{"formula": "Br5ClK6", "sg": "C2/m, No. 12", "xc": "r²SCAN+rVV10 shifted to the HSE06 gap", "direct absorption onset at α = 1 μm⁻¹ [eV]": 5.77, "calculated offset of the absorption onset above the band gap [eV]": 0.01, "direct absorption onset at α = 10 μm⁻¹ [eV]": 6.55, "direct absorption coefficient at 589 nm [per μm]": 0.00, "ideal solar cell efficiency for a 0.5 μm thick absorber with direct absorption only [%]": 0.0}
{"formula": "C14H15ClN4O", "sg": "P-1, No. 2", "xc": "r²SCAN+rVV10 shifted to the HSE06 gap", "direct absorption onset at α = 1 μm⁻¹ [eV]": 4.07, "calculated offset of the absorption onset above the band gap [eV]": 0.02, "direct absorption onset at α = 10 μm⁻¹ [eV]": 4.10, "direct absorption coefficient at 589 nm [per μm]": 0.00, "ideal solar cell efficiency for a 0.5 μm thick absorber with direct absorption only [%]": 0.0}
{"formula": "AgHfO5V", "sg": "C2/c, No. 15", "xc": "r²SCAN shifted to the HSE06 gap", "direct absorption onset at α = 1 μm⁻¹ [eV]": 3.70, "calculated offset of the absorption onset above the band gap [eV]": 0.23, "direct absorption onset at α = 10 μm⁻¹ [eV]": 3.80, "direct absorption coefficient at 589 nm [per μm]": 0.00, "ideal solar cell efficiency for a 0.5 μm thick absorber with direct absorption only [%]": 0.6}
{"formula": "CCaFFrO3", "sg": "P-62m, No. 189", "xc": "r²SCAN shifted to the HSE06 gap", "direct absorption onset at α = 1 μm⁻¹ [eV]": 7.55, "calculated offset of the absorption onset above the band gap [eV]": 1.43, "direct absorption onset at α = 10 μm⁻¹ [eV]": 8.04, "direct absorption coefficient at 589 nm [per μm]": 0.00, "ideal solar cell efficiency for a 0.5 μm thick absorber with direct absorption only [%]": 0.0}